| Compound | Space group | Theory | Elastic stiffness constant C44 [GPa] | Elastic stiffness constant C55 [GPa] | Elastic stiffness constant C66 [GPa] | Elastic stiffness constant C15 [GPa] | Elastic stiffness constant C25 [GPa] | Elastic stiffness constant C35 [GPa] |
|---|---|---|---|---|---|---|---|---|
| HgIn4Te3 | P2/c | r²SCAN+rVV10 | 18.3 | 23.4 | 12.2 | -11.2 | 11.1 | 0.1 |